Simulation summary

Q: What does DFT (PBEsol) give for Co2FePd5 (I4/mmm, tetragonal)?
A: The conventional cell volume (16 atoms) is 213.8 Å³.

Task: estimate the DFT (PBEsol) result for CuAuAg4 (C2/m, monoclinic).
Answer: conventional cell volume (Z = 2) 190.7 Å³ and volume per atom 15.89 Å³

Q: What does r2SCAN meta-GGA give for NbIr4Zn3 (P4/mmm)?
A: The conventional cell volume is 113.4 Å³ and the number of atoms in the cell is 8.

Q: What does PET-MAD-S 1.6+D3(BJ) (machine-learned potential) give for PdO2 (P-3m1)?
A: The conventional cell volume (3 atoms) is 33.37 Å³ and the volume per atom is 11.12 Å³.

Task: estimate the HSE06 hybrid DFT result for Sn3Si2Ge (Cm).
Answer: conventional cell volume 329.5 Å³, number of formula units Z 2 and volume per atom 27.46 Å³

Task: estimate the LDA+U result for GeTiO4 (Cmmm, orthorhombic).
Answer: conventional cell volume (Z = 2) 118.9 Å³ and volume per atom 9.907 Å³

Task: estimate the DFT (PBEsol) result for LaMn3Si2 (P6/mmm).
Answer: conventional cell volume 90.59 Å³ and number of atoms in the cell 6

Task: estimate the HSE06 hybrid DFT result for NbWRh2Ni4 (Cmmm).
Answer: conventional cell volume 201.6 Å³ and number of formula units Z 2